Simulation summary

Compound	Space group	Case	Method	Remark	Result	experiment
anti-Th3P4-type La$_4$Sb$_3$	-	(211) face, La-terminated, with La and Sb beneath and, on the other side, La-terminated, with Sb beneath	r²SCAN+rVV10	-	average surface energy 1.03 J m⁻²; average isotropic surface stress (positive = tensile) 0.4 N/m	-
Li$_{16}$Zn$_8$Ge$_8$O$_{31}$(O$_2$)	#1	-	DFT (r2SCAN)	-	mass density 4.12 g cm⁻³; energy relative to competing phases 32 meV/atom; crystal binding energy relative to isolated atoms 4.47 eV/atom	-
alpha-UO$_3$	#164	(10$\bar{1}$0) face, film 9.8 angstroms in thickness	hybrid DFT (HSE06)	-	⟨d$_{NN}$⟩ 2.111 Å; extent of the slab's atomic coordinates along the surface normal 8.661 Å; smallest interatomic separation 2.030 Å	-
La$_2$NiAuN	#123	-	DFT (r2SCAN)	-	spectral width of the indefinite-permittivity range 0.00 eV; average imaginary part of the interband relative permittivity (800–2500 nm) 21	-
TiNiSi-type TbPdAl	-	-	DFT (r2SCAN)	-	Im ε$_{inter}$ at ħω = 3 eV 9.0; Im ε$_{inter}$ at ħω = 5 eV 8.0	-
C$_{14}$H$_{18}$N$_4$O$_4$S$_2$	#2	-	r²SCAN+rVV10	-	bulk modulus B$_0$ 13 GPa	-
MgInCr4Se8	F-43m	-	DFT (r2SCAN)	-	main component V$_{zz}$ of the EFG tensor at Mg 0.00 ×10²¹ V/m²; main component V$_{zz}$ of the EFG tensor at In 0.00 ×10²¹ V/m²; main component V$_{zz}$ of the EFG tensor at Cr -0.91 ×10²¹ V/m²; η$_Q$(Cr) 0.00; Cr quadrupolar coupling constant C$_Q$ (absolute value) 3.32 MHz; Cr NQR frequency ν$_{NQR}$ (highest line) 1.66 MHz	-
ScNiGa$_2$	#63	neutral missing Sc atom, Sc-rich growth conditions	DFT (r2SCAN)	-	unrelaxed E$_{form}$ 3.57 eV; change in net magnetisation 0.0 μB	-
La2Cu4Ge3Si	P-4m2	-	DFT (r2SCAN)	-	nearest-neighbour bond length d(Cu–Ge) 2.44 Å; nearest-neighbour bond length d(Cu–Si) 2.44 Å; nearest-neighbour bond length d(La–Ge) 3.22 Å	-
Ti$_2$ReHg	#123	-	DFT (r2SCAN)	-	main component V$_{zz}$ of the EFG tensor at Ti 0.57 ×10²¹ V/m²; η$_Q$(Ti) 0.00; Ti quadrupolar coupling constant C$_Q$ (absolute value) 3.38 MHz; Ti NQR frequency ν$_{NQR}$ (highest line) 0.724 MHz; main component V$_{zz}$ of the EFG tensor at Re 25.4 ×10²¹ V/m²; η$_Q$(Re) 0.00	-
MnCoNiGa	F-43m	-	DFT (r2SCAN)	-	average Bader volume of Mn 10.5 Å^3; average Bader volume of Co 12.2 Å^3; average Bader volume of Ni 12.5 Å^3; average Bader volume of Ga 12.0 Å^3	-
pyrite-type SiN$_2$	-	As replacing Si, site fraction 1/8	DFT-PBEsol	doubtful: the moment doesn't fit the electron count, so bands are partly filled on this k-mesh	total spin magnetic moment of the cell 0.753 μB; largest local spin magnetic moment μ$_{spin}$ 0.155 μB	-
ScWC2	Pnma	(111) surface	DFT (r2SCAN)	-	E$_{vac}$ − E$_F$ 4.1 eV	-
wolframite-type MgMoO4	P2/c	C on O's site, site 4g at 0.28 0.39 0.06	r²SCAN with HSE06 band edges	further charges may be stable	zero-phonon energy for hole capture at a centre of charge +3 2.09 eV; reorganization energy for hole capture by the q = +3 defect 0.96 eV; average phonon energy ⟨ħω⟩ for hole trapping at a defect of charge +3 72 meV; lower bound on the Huang–Rhys factor S for hole capture in charge state +3 13.3; classical energy barrier for hole capture by multiphonon emission at charge +3 0.34 eV; PL peak position for radiative hole capture by the +3 charge state 1.14 eV	-
Ba$_2$Ru$_7$O$_{18}$	#2	-	DFT (r2SCAN)	-	enthalpy of formation -1.5 eV/atom	-
La$_4$P$_2$TeSe	#10	-	r²SCAN+rVV10	-	occupied Te 5s band center relative to the Fermi level -11.92 eV; number of 5p electrons per tellurium atom in filled states 4.4; occupied Te 5p band center relative to the Fermi level -3.64 eV; number of 4p electrons per selenium atom in filled states 4.6; occupied Se 4p band center relative to the Fermi level -3.90 eV	-
BaSb	#189	-	r²SCAN+rVV10 and r²SCAN	-	11 component of the elastic stiffness tensor in Voigt notation 50.3 GPa; 12 component of the elastic stiffness tensor in Voigt notation 26.6 GPa; 13 component of the elastic stiffness tensor in Voigt notation 21.5 GPa; 33 component of the elastic stiffness tensor in Voigt notation 44.1 GPa; 44 component of the elastic stiffness tensor in Voigt notation 21.1 GPa	-
rhombohedral LaFeO$_3$	-	-	DFT-PBEsol	-	net magnetic moment μ 0.6 μB/atom	LaFeO3 (orthorhombic perovskite, Pnma): saturation moment per atom 0.0088 μB (single crystal, in a saturating field, weak ferromagnetic moment of canted antiferromagnet)
Sr$_3$GaN$_3$	#176	(0001) face, Sr$_3$GaN$_3$-terminated, with Sr$_3$GaN$_3$ beneath	DFT (r2SCAN)	-	perpendicular relaxation of the outermost strontium atoms away from the slab's central plane -0.06 Å; perpendicular relaxation of the outermost gallium atoms away from the slab's central plane 0.08 Å; perpendicular relaxation of the outermost nitrogen atoms away from the slab's central plane -0.08 Å	-
YSc2Sb	Cmcm	-	r²SCAN+rVV10	-	volume 26 A^3/atom	-
ML GeSe/Ti(11$\bar{2}$0)	-	-	r²SCAN+rVV10	the sheet didn't stay whole	W$_{ad}$ (unrelaxed) 6.21 J m⁻²; work function Φ of the contact 3.28 eV; shift of the vacuum level caused by the 2D overlayer 1.46 eV	-
Mg3Au2Al5	C2/c	-	DFT-PBEsol	-	net magnetic moment μ 0.0 μB/atom	-
Cu3Au-type ScIr$_3$	-	-	DFT (r2SCAN)	-	temperature coefficient of resistivity at 300 K 0.35 % per K; 77 K resistivity 3.7 uOhm cm; 8 nm wire resistivity at 300 K along the best of three axes 30 uOhm cm; current-weighted MFP at 300 K 3.9 nm; Drude relaxation time at 300 K 5.7 fs; κ$_e$ (Wiedemann–Franz, 300 K) 35 W/m·K	-
NaPO$_3$	#2	Li replacing Na, most favourable growth environment for this defect, position 2i, (x, y, z) = (0.42, 0.74, 0.7)	r²SCAN with HSE06 band edges	-	energy of formation for net charge 0 with the electron chemical potential at the VBM 0.20 eV	-
Sc$_3$CuS	#63	-	DFT (r2SCAN)	-	volume 19 A^3/atom	-
fluorite-type RaF$_2$	-	-	hybrid DFT (HSE06)	-	calculated band gap E$_g$ 7.9 eV	-
Rb$_3$K(O$_2$)$_3$	#15	-	DFT (r2SCAN)	-	main component V$_{zz}$ of the EFG tensor at K 1.63 ×10²¹ V/m²; η$_Q$(K) 0.48; K quadrupolar coupling constant C$_Q$ (absolute value) 2.38 MHz; K NQR frequency ν$_{NQR}$ (highest line) 1.24 MHz	-
V$_2$CrIrN	#123	-	DFT (r2SCAN)	-	Drude plasma frequency 2.81 eV; root-mean-square Fermi velocity 2.43 ×10⁵ m/s; ρλ 17.2 ×10⁻¹⁶ Ω m²; plasma frequency along the direction where it is lowest 2.54 eV; maximum plasma frequency 3.30 eV; product of bulk resistivity and mean free path (ρ$_{0λ}$) along the optimal axis 13.2 ×10⁻¹⁶ Ω m²	-
Nb$_7$As$_4$	#12	-	DFT (r2SCAN)	-	electronic density of states at the Fermi level N(E$_F$) 0.54 per eV per atom	-
InAlNSb	#156	-	DFT (LDA)	doubtful	avg. Fermi velocity v$_F$ 3.983 10⁵ m/s	-
Ga7AlSb8	F-43m	Sb on Al's site, in the growth that favours it most	r²SCAN+rVV10 with HSE06 band edges	further charges may be stable	formation energy for E$_F$ in the middle of the band gap 1.53 eV	-
MgNiO3	R-3	-	r²SCAN+rVV10	-	calculated band gap E$_g$ 1.6 eV	-